First-principles data

Task: estimate the DD-RSH-CAM result for N vacancy in MgZrN2 [R-3m] (remark: further charges may be stable).
Answer: (2+/3+) level relative to the valence band maximum 0.96 eV, (2+/3+) level's depth below the conduction band minimum 1.27 eV, (+/2+) level relative to the valence band maximum 1.63 eV, (+/2+) level's depth below the conduction band minimum 0.60 eV, (0/+) level relative to the valence band maximum 2.23 eV and (0/+) level's depth below the conduction band minimum 0.00 eV

Task: estimate the r2SCAN meta-GGA result for Sc$_{2}$TiN$_{2}$ [R$\bar{3}$m] (in the unit cell of Sc$_{2}$ZrN$_{2}$).
Answer: density of states N(E) averaged over approximately E$_{F}$ ± 0.2 eV 0.486 states/eV per atom, direction-averaged ω$_{p}$ 2.404 eV, intraband plasma frequency ω$_{p}$ (E ∥ ab) 2.759 eV, c-axis unscreened plasma energy 1.455 eV, orientation-averaged ρλ product 29.18 10⁻¹⁶ Ω m² and bulk resistivity × MFP, basal plane 21.71 10⁻¹⁶ Ω m²

Task: estimate the r2SCAN+rVV10 result for a film of K$_{2}$PdCl$_{6}$ (111) (Fm$\bar{3}$m) on C (111) (Fd$\bar{3}$m).
Answer: shortest nearest-neighbour distance across the interface 1.79 Å

Task: estimate the r2SCAN+rVV10 result for Rb$_{2}$Cu$_{2}$CrTe$_{4}$ [C2/m].
Answer: Fermi-level DOS including spin-orbit effects 0.29 per eV per atom

Task: estimate the r2SCAN+rVV10 result for FrCrP$_{2}$S$_{7}$ [C2].
Answer: DOS effective mass m$_{d}$* of the conduction band 7.5 m0, N$_{C}$ (300 K) 5.1e+20 cm^-3, gap to the next-higher conduction band in the same spin channel 0.01 eV, m$_{h}$ 5.3 m0, hole density-of-states effective mass 5.7 m0 and N$_{V}$ (300 K) 3.4e+20 cm^-3

Task: estimate the GGA-PBEsol result for MgCdZn$_{4}$O$_{6}$ [P3] (-3% (0001) biaxial strain).
Answer: V/N 12.1 Å^3/atom

Task: estimate the r2SCAN+rVV10 result for AmAt$_{3}$ [R$\bar{3}$].
Answer: monolayer thickness excluding van der Waals radii 3.89 Å, relaxation strain of the exfoliated layer -0.2 %, stacking period per layer in the parent crystal 7.23 Å and minimum interatomic separation between neighbouring layers 4.25 Å

Q: What does r2SCAN+rVV10 give for Ba2Bi2O2S3 [C2/m]?
A: The n(Ba 5p) per atom summed over filled states is 5.9, the VBM-referenced center of mass of the occupied Ba 5p partial DOS is -11.56 eV, the n(Bi 6s) per atom summed over filled states is 1.8, the VBM-referenced center of mass of the occupied Bi 6s partial DOS is -9.37 eV, the n(Bi 6p) per atom summed over filled states is 1.8 and the VBM-referenced center of mass of the occupied Bi 6p partial DOS is -3.42 eV.

Task: estimate the r2SCAN+rVV10 result for a 2D sheet of TlAsS$_{2}$ [P$\bar{1}$] (layer number N = 1).
Answer: surface electron affinity χ 3.54 eV

Task: estimate the HSE06 + SOC result for the interface of InGaAs (In content 75%) with InAlAs (In content 50%) grown on In$_{0.5}$Al$_{0.5}$As(001).
Answer: ΔE$_{c}$ (In$_{0.5}$Al$_{0.5}$As relative to In$_{0.75}$Ga$_{0.25}$As) 0.645 eV, ΔE$_{v}$ (In$_{0.75}$Ga$_{0.25}$As relative to In$_{0.5}$Al$_{0.5}$As) 0.349 eV, calculated band gap E$_{g}$ of In$_{0.75}$Ga$_{0.25}$As 0.450 eV and calculated band gap E$_{g}$ of In$_{0.5}$Al$_{0.5}$As 1.44 eV

Task: estimate the BLYP result for a neutral vacancy on the N sublattice in Z phase (NbCrN) (24-atom supercell, referenced to the pure elements) (remark: doubtful: it includes the strain energy of another functional's geometry).
Answer: energy of formation 1.77 eV

Task: estimate the r2SCAN+rVV10 result for Y$_{4}$SiTeSe$_{2}$ [P2/m].
Answer: intraband plasma frequency 3.78 eV, √⟨v_F²⟩ 6.43 ×10⁵ m/s, electrical resistivity times electron MFP 23.3 ×10⁻¹⁶ Ω m², lowest Drude plasma frequency 3.11 eV, ω$_{p}$,max 4.26 eV and product of resistivity and electron mean free path along the most favourable axis 18.9 ×10⁻¹⁶ Ω m²

Q: What does r2SCAN+rVV10 give for I41/amd YSi2(101) on I41/a HfGeO4(103) (remark: this method failed a lab check: work of separation)?
A: The work of separation W$_{sep}$ is 2.57 J m-2.

Task: estimate the optB88-vdW result for Sn$_{2}$S$_{2}$SeTe [P3m1].
Answer: formation energy from the elements -0.29 eV per atom

Q: What does Boltzmann equation in the hybrid HSE06 give for CuAlSi$_{2}$As$_{4}$ [P$\bar{4}$2c]?
A: The lattice thermal conductivity anisotropy ratio κ$_{max}$/κ$_{min}$ at 300 K (BTE, HSE06) is 1.12, the HSE06 Boltzmann-transport lattice thermal conductivity κ$_{l}$ along the poorest-conducting direction at 300 K is 25.08 W/(m·K), the HSE06 mean relative line width of the phonon modes at 300 K from the Peierls-Boltzmann equation is 0.48 % and the average lattice thermal conductivity at 300 K (HSE06) is 27.0 W/(m·K).

Task: estimate the r2SCAN+rVV10 result for La$_{3}$SbTe$_{2}$ [Immm] (remark: metallic, and in good metals electrons carry most of the heat).
Answer: Pugh ratio (K/G) 1.95, longitudinal sound velocity 3.94 km/s, transverse wave speed c$_{T}$ 2.17 km/s, average sound velocity 2.42 km/s, Debye temperature 222 K and minimum lattice thermal conductivity κ$_{min}$ 0.44 W/(m·K)